Calculated properties

PBEsol+DMFT predicts that Ti5Co7 (P-3m1) has a linear specific heat coefficient γ of 61.00 mJ/(mol K²).
PBEsol+DMFT predicts that Y$_{3}$Co$_{2}$Ga (No. 123) ((001)-plane biaxial strain: -0.75%) has a linear specific heat coefficient γ of 26.958 mJ/(mol K²).
PBEsol+DMFT predicts that the (100) facet of RuCo$_{2}$Cu (No. 119) (film 3.5 angstroms in thickness) has a linear specific heat coefficient γ of 84.96 mJ/(mol K²).
PBEsol+DMFT predicts that the (001) facet of CoNi (No. 12) (film 3.8 angstroms in thickness) has a linear specific heat coefficient γ of 94.54 mJ/(mol K²).